Computed values

[PBE] EuMgF4 (Cmc21, No. 36): cell volume = 336.7 Å³, number of formula units Z = 4
[r2SCAN+rVV10] Cu3Au-type ZrIr3: cell volume = 61.74 Å³, number of formula units Z = 1, volume per atom = 15.44 Å³
[mBEEF] Ca4Sn3O10 (I4/mmm, No. 139): cell volume = 456.9 Å³, number of atoms in the cell = 34
[r2SCAN+U] CaCrO3 (P-1): unit cell volume (10 atoms) = 116.2 Å³, volume per atom = 11.62 Å³
[PBE] zircon-type YAsO4 (I41/amd, No. 141): unit cell volume = 325.2 Å³, number of atoms in the cell = 24
[r2SCAN] Ti2TaSe4 (C2/m, No. 12): unit-cell volume = 276.9 Å³, number of atoms in the cell = 14
[r2SCAN] ZrNbGa (I4/mmm): unit cell volume = 226.6 Å³, number of atoms in the cell = 12
[r2SCAN] BaCm2O4 (Pnma): unit cell volume (28 atoms) = 470.7 Å³, volume per atom = 16.81 Å³
[PBEsol] Nb3WPt2Al6 (R3m, No. 160): cell volume V (hexagonal axes, 36 atoms) = 547.3 Å³, volume per atom = 15.20 Å³
[r2SCAN+rVV10] RbBrCl3 (P1): unit cell volume (10 atoms) = 313.0 Å³
[r2SCAN+rVV10] AgTlGeF6 (F-43m, No. 216): unit-cell volume = 599.0 Å³, number of formula units Z = 4
[r2SCAN+rVV10] Na2ZnSiO4 (Pc, No. 7): cell volume V (16 atoms) = 197.0 Å³